{"compound": "Co5GaB2", "space_group": "Immm", "method": "r²SCAN", "magnetic moment per formula unit [μB]": 6.03}
{"compound": "Bi₂ScGaO₆", "space_group": "Cm, monoclinic", "method": "r2SCAN+rVV10", "magnetic moment per formula unit [μB]": 0.00}
{"compound": "MgV₂S₄", "space_group": "Fd3̄m, cubic", "method": "r²SCAN", "magnetic moment per formula unit [μB]": 4.00}
{"compound": "UGa2", "space_group": "P6/mmm", "method": "PBEsol", "remark": "doubtful: the cell's symmetry or starting geometry may have kept it from a lower structure; other calculations of this phase find no net moment", "magnetic moment per formula unit [μB]": 2.04}
{"compound": "La₄MnFe₃Si₄", "space_group": "I4̄2m, tetragonal", "method": "PBE", "remark": "another spin order may be lower", "magnetic moment per formula unit [μB]": 2.37}
{"compound": "Hf₃TiN₄", "space_group": "Pm3̄m, cubic", "method": "r²SCAN", "magnetic moment per formula unit [μB]": 0.00}
{"compound": "NaVO₂(OH)₂", "space_group": "C2, monoclinic", "method": "r²SCAN", "magnetic moment per formula unit [μB]": 0.00}
{"compound": "Sc₂RuOs", "space_group": "Fm3̄m, cubic", "method": "r²SCAN", "magnetic moment per formula unit [μB]": 0.00}